According to PBEsol, Cs2Ag2TiS4 (space group C222) has a cell volume of 481.2 Å³ and a number of formula units Z of 2.
According to r2SCAN+D3(BJ), LaAuSTe (space group R-3m) has a volume of the conventional unit cell (hexagonal axes) of 674.7 Å³, a number of formula units Z of 6 and a volume per atom of 28.11 Å³.